PET-MAD-S 1.6 (machine-learned potential) run on IrAl3 (space group P63/mmc) finished: volume of the conventional unit cell (8 atoms) = 122.4 Å³, volume per atom = 15.30 Å³